Calculated properties

| formula | symmetry | functional | bulk modulus [GPa] |
|---|---|---|---|
| Sn4As3Se | I4/mmm | PBEsol | 68 |
| MgMo2Si2 | P4/mbm | r2SCAN | 186 |